Computed values

## NbWGe₂Si₂ (C2/m)
DFT-r2SCAN results
shortest Nb nearest-neighbour distance: 2.723 Å
maximum distance from Nb to its first-shell neighbors: 2.728 Å